crystal & symmetry & theory & remark & magnetic moment [μB/formula unit] \\
\hline
ThMn2Si2 & I4/mmm & GGA-PBE & - & 0.00 \\
Sr2SiS4 & Pnma & r²SCAN+rVV10 & - & 0.00 \\
Ni$_{2}$TeO$_{6}$ & P312 & r²SCAN & - & 0.00 \\
La6RhAu2 & P21/c & r²SCAN & - & 0.54 \\
Lu$_{2}$Ge$_{2}$O$_{7}$ & P4$_{1}$2$_{1}$2 & r²SCAN & - & 0.00 \\
ScRu$_{3}$Be$_{2}$Al$_{6}$ & P6/mmm & GGA-PBEsol & - & 0.00 \\
Li$_{2}$CdGe & P4/nmm & r²SCAN & - & 0.00 \\
Li5Si2B12 & P-1 & r²SCAN & - & 0.00 \\
Fe3Si & Fm-3m & HSE & - & 8.27 \\
MoRuIrO$_{6}$ & P3m1 & HSE & another spin order may be lower & 1.86 \\
Zr$_{3}$TiAs$_{4}$ & Pm$\bar{3}$m & r²SCAN & - & 0.00 \\
Ca$_{6}$CoN$_{5}$ & P6$_{3}$/mcm & r²SCAN & - & 0.00 \\